DFT results

[r²SCAN] Hf₄N₂Zn in No. 63, (001)-oriented surface: γ_surf = 2.3 J/m2
[r²SCAN] TlRu(PO4)2 in R-3, 99Ru Mössbauer spectrum: isomer shift (IS) at the Ru site relative to Ru metal = -0.01 mm/s, nuclear quadrupole coupling constant of ruthenium = -0.11 mm/s, Vzz at the Ru nucleus = -1.48 ×10²¹ V/m², EFG asymmetry parameter η at the Ru site = 0.44
[r2SCAN shifted to the HSE06 gap] Cu3Mo2O8(OH)2 in P-1: static index of refraction (electronic only) = 1.96, electronic dielectric constant = 3.82, refractive index at a wavelength of 589 nm = 2.00, long-wavelength Δn = 0.080, Δn(589 nm) = 0.088, Vd = 29 [expt.: Cu3Mo2O8(OH)2 (lindgrenite, P21/c): refractive index 2.002 (at 589 nm)]
[r²SCAN] GaS₅Sr₂Y in No. 36, T = 600 K: κph ∥ a = 2.1 W/m·K, lattice thermal conductivity along the b axis = 0.72 W/m·K, κph ∥ c = 0.90 W/m·K
[LDA+SOC] CsNaMg2P2 in P4mm: CBM effective mass = 0.19 mₑ
[PBEsol+DMFT at 600 K with a fixed double counting] Nb₄RuTa₄ in No. 139: magnetic-ion contribution to the states at the poorer edge of the DMFT gap (0 if there is no gap or a wide band sets it) = 0.00 %
[r²SCAN] Ni₂Si₂Yb in No. 139: mean atomic volume = 15 Å^3/atom
[r2SCAN with HSE06 band edges] chalcopyrite zinc germanium arsenide, As(Ge) center: (1+/0) level relative to the valence band maximum = 0.78 eV, (1+/0) level's depth below the conduction band minimum = 0.26 eV
[r2SCAN+rVV10] PtAs₂(100) (Pa3̄) on Zn₂SnO₄(001) (Imma) [spinel (100)]: work of interfacial separation = 1.19 J/m2, shortest distance across the interface = 1.82 Å, interfacial dipole = 1.23 eV
[r²SCAN] La4C2N5 in C2/m: partial DOS of La 5d states at EF per eV and La atom = 0.48, partial DOS of La 4f states at EF per eV and La atom = 0.079, partial DOS of C 2p states at EF per eV and C atom = 0.063, partial DOS of N 2p states at EF per eV and N atom = 0.048
[r²SCAN] Ga₂GeSe₄ in No. 66: effective mass of electrons along the crystallographic c axis = 0.33 mₑ, electron m* (∥ b) = 0.38 mₑ, electron effective mass along the a axis = 0.50 mₑ
[r2SCAN+rVV10 shifted to the HSE06 gap] C7H5CaNO5 in P21/c: static index of refraction (electronic only) = 1.68, electronic dielectric constant = 2.81, refractive index at a wavelength of 589 nm = 1.71, long-wavelength Δn = 0.147, Δn(589 nm) = 0.163, Vd = 30